{"compound": "monoclinic Sr3WO6", "space_group": "P21/c", "method": "r2SCAN+U", "heat of formation [eV/atom]": -2.99}
{"compound": "V6GeP", "space_group": "Pm-3", "method": "r2SCAN", "heat of formation [eV/atom]": -0.55}